Simulation summary

r2SCAN+rVV10 gives sodium trisulfide (Cmcm) a volume of the unit cell of 519.2 Å³ and a number of formula units Z of 4.

hybrid DFT (HSE06) gives PbSn intermetallic (R-3m) a unit cell volume (hexagonal axes, 24 atoms) of 922.6 Å³ and a volume per atom of 38.44 Å³.

DFT (r2SCAN) predicts that Nd3CuGeO7 (P63) has a volume of the unit cell of 319.4 Å³, a number of formula units Z of 2 and a volume per atom of 13.31 Å³.

MACE-MPA-0 (machine-learned potential) gives Sn3Si11C2 (Cm) a cell volume of 631.7 Å³ and a number of formula units Z of 2.

SevenNet-l3i5 (machine-learned potential) gives Hf4ZrCN4 (R3m) a cell volume (hexagonal axes) of 359.5 Å³ and a number of atoms in the cell of 30.

HSEsol predicts that the francium potassium gold chloride FrKAu2Cl6 (P1) has a cell volume V of 308.4 Å³ and a number of atoms in the cell of 10.

r2SCAN+D3(BJ) predicts that 3R-niobium disulphide (R3m) has a conventional cell volume (hexagonal axes) of 174.9 Å³ and a number of formula units Z of 3.

DFT-LDA gives the magnesium manganese telluride MgMn3Te4 (P-4m2) a unit cell volume (Z = 1) of 236.7 Å³ and a volume per atom of 29.58 Å³.